DFT results

## Y2CuAl (#123)
DFT (r2SCAN) results
shear modulus: 40.5 GPa
Young's modulus: 102 GPa
Poisson ratio: 0.26
density: 5.01 g/cm³
hydrostatic bulk modulus: 69.2 GPa
universal anisotropy index: 0.34

## Au3GaBi2 (Imm2)
DFT (r2SCAN) results
shear modulus: 15.1 GPa
Young's modulus: 42.7 GPa
Poisson ratio: 0.41
density: 13.4 g/cm³
hydrostatic bulk modulus: 81.6 GPa
universal anisotropy index: 1.8

## CaPd4In2Ga (#166)
DFT (r2SCAN) results
shear modulus: 23.5 GPa
Young's modulus: 63.2 GPa
Poisson ratio: 0.35
density: 8.81 g/cm³
hydrostatic bulk modulus: 45.2 GPa
universal anisotropy index: 3.1

## Pt2In3 (#164)
DFT (r2SCAN) results
shear modulus: 47.1 GPa
Young's modulus: 126 GPa
Poisson ratio: 0.34
density: 12.1 g/cm³
hydrostatic bulk modulus: 128 GPa
universal anisotropy index: 0.16

## KLaPdO3 (C2/m)
DFT (r2SCAN) results
shear modulus: 43 GPa
Young's modulus: 109 GPa

## Zr4Sb2AsP (P-3m1)
DFT (r2SCAN) results
shear modulus: 66.9 GPa
Young's modulus: 168 GPa
Poisson ratio: 0.26
density: 6.79 g/cm³
hydrostatic bulk modulus: 116 GPa
universal anisotropy index: 0.90

## AgZrNSe (#31)
DFT (r2SCAN) results
shear modulus: 41 GPa
Young's modulus: 108 GPa

## NiIrSn4 (#123)
DFT (r2SCAN) results
shear modulus: 43.3 GPa
Young's modulus: 115 GPa
Poisson ratio: 0.33
density: 9.69 g/cm³
hydrostatic bulk modulus: 111 GPa
universal anisotropy index: 0.04

## Y2MgGa9 (P4/mmm)
DFT (r2SCAN) results
shear modulus: 30.1 GPa
Young's modulus: 78.7 GPa
Poisson ratio: 0.31
density: 6.14 g/cm³
hydrostatic bulk modulus: 67.8 GPa
universal anisotropy index: 0.03

## Sc3RuSi3 (#62)
DFT (r2SCAN) results
shear modulus: 77.4 GPa
Young's modulus: 193 GPa
Poisson ratio: 0.25
density: 4.44 g/cm³
hydrostatic bulk modulus: 127 GPa
universal anisotropy index: 0.26

## Ba2ZnGa2 (#71)
DFT (r2SCAN) results
shear modulus: 12.0 GPa
Young's modulus: 32.0 GPa
Poisson ratio: 0.33
density: 5.20 g/cm³
hydrostatic bulk modulus: 31.5 GPa
universal anisotropy index: 22

## ScPt5Ge (#123)
DFT (r2SCAN) results
shear modulus: 85.8 GPa
Young's modulus: 227 GPa
Poisson ratio: 0.32
density: 16.1 g/cm³
hydrostatic bulk modulus: 210 GPa
universal anisotropy index: 0.24

## La2Ru3IrGe4 (#115)
DFT (r2SCAN) results
shear modulus: 72.7 GPa
Young's modulus: 183 GPa
Poisson ratio: 0.26
density: 9.40 g/cm³
hydrostatic bulk modulus: 126 GPa
universal anisotropy index: 0.18

## ScTaPt6 (#123)
DFT (r2SCAN) results
shear modulus: 118 GPa
Young's modulus: 306 GPa
Poisson ratio: 0.29
density: 18.5 g/cm³
hydrostatic bulk modulus: 247 GPa
universal anisotropy index: 0.18

## Ba4FeTaO8 (#65)
r²SCAN+U results
shear modulus: 52.9 GPa
Young's modulus: 137 GPa
Poisson ratio: 0.29
density: 6.85 g/cm³
hydrostatic bulk modulus: 111 GPa
universal anisotropy index: 0.20

## cubic quadruple perovskite CdMn7O12
r²SCAN+U results
shear modulus: 74.6 GPa
Young's modulus: 200 GPa
Poisson ratio: 0.34
density: 5.68 g/cm³
hydrostatic bulk modulus: 204 GPa
universal anisotropy index: 0.09

## Ba2SnSbAs (P21/m)
r²SCAN+rVV10 results
shear modulus: 7.0 GPa
Young's modulus: 19.5 GPa
Poisson ratio: 0.39
density: 5.11 g/cm³
hydrostatic bulk modulus: 29.5 GPa
universal anisotropy index: 4.8

## BaZn2(BO3)2 (P-1)
DFT (r2SCAN) results
shear modulus: 25.4 GPa
Young's modulus: 68.9 GPa
Poisson ratio: 0.36
density: 4.34 g/cm³
hydrostatic bulk modulus: 65.8 GPa
universal anisotropy index: 3.1

## Ni2CuAl (P4/mmm)
DFT (r2SCAN) results
shear modulus: 92 GPa
Young's modulus: 237 GPa

## RbSbSiO5 (#33)
DFT (r2SCAN) results
shear modulus: 63 GPa
Young's modulus: 156 GPa

## Ca4O(PO4)2 (P21)
DFT (r2SCAN) results
shear modulus: 44.9 GPa
Young's modulus: 115 GPa
Poisson ratio: 0.28
density: 3.09 g/cm³
hydrostatic bulk modulus: 84.3 GPa
universal anisotropy index: 0.11
experiment: density 3.05 g/cm³ (monoclinic)

## PuNi3-type PrNi3
DFT (r2SCAN) results
shear modulus: 48.2 GPa
Young's modulus: 129 GPa
Poisson ratio: 0.34
density: 8.78 g/cm³
hydrostatic bulk modulus: 130 GPa
universal anisotropy index: 0.14

## In4GeSe4 (#205)
DFT (r2SCAN) results
shear modulus: 17 GPa
Young's modulus: 43 GPa

## TiTa6W5 (#71)
DFT (r2SCAN) results
shear modulus: 85.3 GPa
Young's modulus: 229 GPa
Poisson ratio: 0.34
density: 16.8 g/cm³
hydrostatic bulk modulus: 238 GPa
universal anisotropy index: 0.02

## Y4NiCu3 (Pm)
DFT (r2SCAN) results
shear modulus: 27.5 GPa
Young's modulus: 73.6 GPa
Poisson ratio: 0.34
density: 5.95 g/cm³
hydrostatic bulk modulus: 74.8 GPa
universal anisotropy index: 0.17

## MgTiPdIn (#99)
DFT (r2SCAN) results
shear modulus: 40.0 GPa
Young's modulus: 104 GPa
Poisson ratio: 0.30
density: 6.70 g/cm³
hydrostatic bulk modulus: 86.0 GPa
universal anisotropy index: 0.55

## SrRuO4 (I41/a)
DFT (r2SCAN) results
shear modulus: 27.4 GPa
Young's modulus: 73.2 GPa
Poisson ratio: 0.33
density: 4.80 g/cm³
hydrostatic bulk modulus: 72.6 GPa
universal anisotropy index: 0.92

## LiLuW2O8 (#13)
DFT (r2SCAN) results
shear modulus: 46.4 GPa
Young's modulus: 121 GPa
Poisson ratio: 0.31
density: 7.89 g/cm³
hydrostatic bulk modulus: 101 GPa
universal anisotropy index: 1.1

## Y4Ag3Sn (#139)
DFT (r2SCAN) results
shear modulus: 29.4 GPa
Young's modulus: 77.5 GPa
Poisson ratio: 0.32
density: 6.72 g/cm³
hydrostatic bulk modulus: 71.1 GPa
universal anisotropy index: 0.22

## Bi2SnS4 (Pnma)
r²SCAN+rVV10 results
shear modulus: 22.0 GPa
Young's modulus: 55.0 GPa
Poisson ratio: 0.25
density: 6.37 g/cm³
hydrostatic bulk modulus: 33.8 GPa
universal anisotropy index: 0.54

## Ti2PdAuAl2 (#187)
DFT (r2SCAN) results
shear modulus: 63.7 GPa
Young's modulus: 167 GPa
Poisson ratio: 0.31
density: 7.87 g/cm³
hydrostatic bulk modulus: 142 GPa
universal anisotropy index: 0.41

## SrLaCuTe2Se (Cmcm)
r²SCAN+rVV10 results
shear modulus: 25.0 GPa
Young's modulus: 63.5 GPa
Poisson ratio: 0.27
density: 5.93 g/cm³
hydrostatic bulk modulus: 46.0 GPa
universal anisotropy index: 0.36